Calculations on Ni-Pt-P metallic glass (31 at.% Pt and 25 at.% P, balance Ni) with r2SCAN meta-GGA (remark: a learned potential made the glass; not converged) yield a Seebeck coefficient S at 300 K of 4.4 μV K⁻¹.